Calculated properties

| crystal | symmetry | method | result |
|---|---|---|---|
| Ge₂SiY₆Zn₃ | C2/m | r2SCAN+D3(BJ) | cell volume per atom 22 Å^3/atom |
| L10 PtZn | - | r²SCAN | interband contribution to ε2 at 3 eV 10; interband contribution to ε2 at 5 eV 6.3 |